DFT results

crystal; symmetry; functional; density [g/cm³]; energy above competing phases [meV/atom]; cohesive energy [eV/atom]
Mg2AuF6; P42/mnm; r²SCAN; 5.37; 121; 4.14